Simulation summary

We ran r²SCAN on Y2Si3 (Imm2) and found that its bare plasma frequency ωpl is 2.48 eV, its r.m.s. Fermi speed is 4.47 ×10⁵ m/s, its figure of merit ρ0λ is 38.1 ×10⁻¹⁶ Ω m², its min. plasma freq. is 1.88 eV, its plasma frequency along the direction where it is highest is 2.91 eV and its product of bulk resistivity and mean free path (ρ0λ) along the optimal axis is 28.3 ×10⁻¹⁶ Ω m².